Calculated properties

Q: What does PBEsol give for W2IrCu in Pmm2 (at the lattice parameters of W2IrPt)?
A: The average nearest-neighbour interatomic distance is 2.729 angstrom and the average of the 12 shortest interatomic distances from the Cu site is 2.752 angstrom.

Task: estimate the PBE result for Tl2TeCl6 in Fm-3m.
Answer: net spin moment 0.00 μB/atom